Calculated properties

* AuBrF6 (P2_1): r2SCAN+rVV10 elastic constant C44 9.7 GPa, elastic constant C55 7.6 GPa, elastic constant C66 4.7 GPa, elastic constant C15 4.3 GPa, elastic constant C25 2.7 GPa, elastic constant C35 -2.8 GPa
* FeBe4Al (F-43m): r2SCAN total magnetic moment per atom 0.00 μB per atom